Simulation summary

Q: What does a learned potential, on slabs that it relaxed and DFT didn't give for TaMoTe4 [Pmn21]?
A: The ⟨γ⟩_Wulff (MLIP-relaxed slabs, not DFT-relaxed) is 0.44 J/m², the surface area share of the dominant form in the equilibrium morphology (slabs relaxed by ML potential, not DFT) is 58 %, the equilibrium crystal shape (ECS) flatness (slabs relaxed by ML potential, not DFT) is 3.186, the elongation of the equilibrium crystal shape from slabs relaxed with a machine-learned potential rather than DFT is 1.09 and the equilibrium morphology sphericity (slabs optimised by ML potential, not by DFT) is 0.74.